First-principles data

Calculations on LaNi5Si3 (Cmcm) with r²SCAN yield an energy above the convex hull of 0.0 meV per atom, a cohesive energy of the solid of 5.28 eV/atom, a DOS(E_F) of 0.42 per eV per atom, a band-structure Sommerfeld coefficient γ_band of 9.00 mJ/(mol K²) and a ρ of 6.84 g/cm^3. Calculations on Y3Mg3AgGa2 (P-62m) with r²SCAN yield an energy above the convex hull of 0.0 meV per atom, a cohesive energy of the solid of 3.41 eV/atom, a DOS(E_F) of 0.40 per eV per atom, a band-structure Sommerfeld coefficient γ_band of 8.55 mJ/(mol K²) and a ρ of 4.76 g/cm^3. With r²SCAN+rVV10, we obtain for Sr2Rh3CuBi4 (P-4m2) an energy above the convex hull of 78 meV per atom, a cohesive energy of the solid of 3.98 eV/atom, a DOS(E_F) of 0.61 per eV per atom, a band-structure Sommerfeld coefficient γ_band of 14.4 mJ/(mol K²), a ρ of 9.60 g/cm^3 and a SOC-corrected formation energy of -0.369 eV/atom. With r²SCAN, we obtain for Sr2Mg3Zn4 (Cmce) an energy above the convex hull of 71 meV per atom, a cohesive energy of the solid of 1.74 eV/atom, a DOS(E_F) of 0.47 per eV per atom, a band-structure Sommerfeld coefficient γ_band of 9.90 mJ/(mol K²) and a ρ of 3.98 g/cm^3.